{"compound": "I41/amd Sn(101) on Fm-3m Rb2PtCl6(111)", "method": "r2SCAN+rVV10 with HSE06 band edges", "remark": "this method failed a lab check: a barrier's change between two metals on one substrate", "Φ_Bn [eV]": 0.49, "Φ_Bp [eV]": 2.53}
{"compound": "monolayer antimonene on RuO2(110)", "method": "r2SCAN+rVV10 with HSE06 band edges", "remark": "the sheet didn't stay whole; this method failed a lab check: a barrier's change between two contacts, against spectra", "Φ_Bn [eV]": 1.07, "Φ_Bp [eV]": 0.404}
{"compound": "Sc₂Si₂O₇(111)/Os(0001) interface", "method": "r2SCAN+rVV10 with HSE06 band edges", "Φ_Bn [eV]": 2.41}
{"compound": "ZrSiSe(001) on NiO(100)", "method": "r2SCAN+rVV10 with HSE06 band edges", "remark": "this method failed a lab check: a barrier's change between two metals on one substrate", "Φ_Bn [eV]": 3.34, "Φ_Bp [eV]": 1.29}
{"compound": "HfRu(110) on YScO₃(100)", "method": "r2SCAN+rVV10 with HSE06 band edges", "remark": "this method failed a lab check: a barrier's change between two metals on one substrate", "Φ_Bn [eV]": 2.16, "Φ_Bp [eV]": 4.14}
{"compound": "HoRh(110) on AlAs(110)", "method": "r2SCAN+rVV10 with HSE06 band edges", "remark": "this method failed a lab check: a barrier's change between two metals on one substrate; 4f levels left out", "Φ_Bn [eV]": 0.623, "Φ_Bp [eV]": 1.36}
{"compound": "Cr₂AlC(0001) on RbTmO₂(0001), fit 3", "method": "r2SCAN+rVV10 with HSE06 band edges", "remark": "this method failed a lab check: a barrier's change between two metals on one substrate; 4f levels left out", "Φ_Bn [eV]": 4.38, "Φ_Bp [eV]": 0.741}
{"compound": "Mg on GaP(001)", "method": "r2SCAN with HSE06 band edges", "remark": "this method failed a lab check: a barrier's change between two contacts on one III–V crystal; this method failed a lab check: a barrier's change between two nitrides or other such compounds on Si or Ge", "Φ_Bn [eV]": 0.841, "Φ_Bp [eV]": 1.39, "experimental value": "Mg on GaP: Schottky barrier for electrons = 1.04 eV (300 K, n-type, highest reported value)"}
{"compound": "Nb₃Sb/6H-SiC(0001)", "method": "r2SCAN with HSE06 band edges", "remark": "this method failed its lab check", "Φ_Bn [eV]": 0.76, "Φ_Bp [eV]": 2.15}
{"compound": "Au₃In/O-terminated diamond(001)", "method": "r2SCAN with HSE06 band edges", "remark": "this method failed its lab check", "Φ_Bn [eV]": 3.45, "Φ_Bp [eV]": 1.84}
{"compound": "P-3m1 SiTe2(0001) on Fd-3m C(111)", "method": "r2SCAN+rVV10 with HSE06 band edges", "remark": "this method failed a lab check: a barrier's change between two metals on one substrate", "Φ_Bn [eV]": 3.54, "Φ_Bp [eV]": 1.76}
{"compound": "Cmcm LaRh(010) on Pm-3m SrTiO3(100)", "method": "r2SCAN+rVV10 with HSE06 band edges", "remark": "this method failed a lab check: a barrier's change between two metals on one substrate", "Φ_Bn [eV]": 0.156, "Φ_Bp [eV]": 3.18}
{"compound": "V₃Si/CdSe(0001)", "method": "r2SCAN with HSE06 band edges", "remark": "this method failed a lab check: a barrier's change between two contacts on one III–V crystal; this method failed a lab check: a barrier's change between two nitrides or other such compounds on Si or Ge", "Φ_Bn [eV]": -0.30, "Φ_Bp [eV]": 1.72}
{"compound": "Pm-3m HfRu(100) on Fm-3m LiH(100)", "method": "r2SCAN+rVV10 with HSE06 band edges", "remark": "this method failed a lab check: a barrier's change between two metals on one substrate", "Φ_Bn [eV]": 0.673, "Φ_Bp [eV]": 3.29}
{"compound": "YSn3 on CdTe(110)", "method": "r2SCAN with HSE06 band edges", "remark": "this method failed its lab check", "Φ_Bn [eV]": 0.22, "Φ_Bp [eV]": 1.02}
{"compound": "ErS/6H-SiC(0001)", "method": "r2SCAN with HSE06 band edges", "remark": "this method failed its lab check; 4f levels left out", "Φ_Bn [eV]": 0.94, "Φ_Bp [eV]": 1.96}
{"compound": "TaPd₃/SiGe(001)", "method": "r2SCAN with HSE06 band edges", "remark": "this method failed its lab check", "Φ_Bn [eV]": 0.64, "Φ_Bp [eV]": 0.39}
{"compound": "a-Si₀.₆Nb₀.₄O₂.₂/InP stack", "method": "r2SCAN with hybrid band edges", "remark": "a learned potential made the glass; this method failed its lab check", "conduction band offset (barrier for electrons) [eV]": 1.752, "valence band offset (barrier for holes) [eV]": 3.585}
{"compound": "Pt₆Si₅(001) on TiS₂(0001)", "method": "r2SCAN+rVV10 with HSE06 band edges", "remark": "this method failed a lab check: a barrier's change between two metals on one substrate", "Φ_Bn [eV]": 0.218, "Φ_Bp [eV]": 0.396}
{"compound": "Na₂O(111)/Cr(110) interface", "method": "r2SCAN+rVV10 with HSE06 band edges", "Φ_Bn [eV]": 2.42}
{"compound": "amorphous Al0.9La0.1O1.5 on 4H-SiC", "method": "r2SCAN with hybrid band edges", "remark": "a learned potential made the glass; this method failed a lab check: barrier for electrons", "conduction band offset (barrier for electrons) [eV]": 1.269}
{"compound": "NiAs(101̄0) on Si₂CN₄(100)", "method": "r2SCAN+rVV10 with HSE06 band edges", "remark": "this method failed a lab check: a barrier's change between two metals on one substrate", "Φ_Bn [eV]": 3.37, "Φ_Bp [eV]": 2.40}
{"compound": "Re/AlGaN₂(101̄0)", "method": "r2SCAN with HSE06 band edges", "remark": "this method failed its lab check", "Φ_Bn [eV]": 2.01, "Φ_Bp [eV]": 2.18}
{"compound": "NbAu₂(112̄0) on Ba₃As₁₄(010)", "method": "r2SCAN+rVV10 with HSE06 band edges", "remark": "this method failed a lab check: a barrier's change between two metals on one substrate", "Φ_Bn [eV]": 1.15, "Φ_Bp [eV]": 0.61}
{"compound": "ZrCo/SiGe(110)", "method": "r2SCAN with HSE06 band edges", "remark": "this method failed its lab check", "Φ_Bn [eV]": 0.46, "Φ_Bp [eV]": 0.58}
{"compound": "Ru₂Si/Si(001), with H segregated at the interface", "method": "r2SCAN with HSE06 band edges", "remark": "this method failed its lab check", "Φ_Bn [eV]": 0.66, "Φ_Bp [eV]": 0.46}
{"compound": "HfGa₃/4H-SiC(0001)", "method": "r2SCAN with HSE06 band edges", "remark": "this method failed its lab check", "Φ_Bn [eV]": 1.30, "Φ_Bp [eV]": 1.83}
{"compound": "Er₃Si₅/diamond(111)", "method": "r2SCAN with HSE06 band edges", "remark": "this method failed its lab check; 4f levels left out", "Φ_Bn [eV]": 4.16, "Φ_Bp [eV]": 1.13}
{"compound": "Pm-3m ZrIr3(110) on Cmce P(010)", "method": "r2SCAN+rVV10 with HSE06 band edges", "remark": "this method failed a lab check: a barrier's change between two metals on one substrate", "Φ_Bn [eV]": 0.115, "Φ_Bp [eV]": 0.278}
{"compound": "NiZn/Ge(001)", "method": "r2SCAN with HSE06 band edges", "remark": "this method failed its lab check", "Φ_Bn [eV]": 0.59, "Φ_Bp [eV]": 0.07}
{"compound": "CoPt/β-Ga₂O₃(100)", "method": "r2SCAN with HSE06 band edges", "remark": "this method failed its lab check", "Φ_Bn [eV]": 1.14, "Φ_Bp [eV]": 3.04}
{"compound": "substitutional Ge on the Si site at the C54-TiSi₂(111)/Si(001) interface", "system": "1.12×10¹⁴ per cm²", "method": "HSE06", "remark": "an idealized interface; the same calculation in r2SCAN failed its lab check", "n-type Schottky barrier Φ_Bn [eV]": 0.48, "SBH for holes [eV]": 0.67}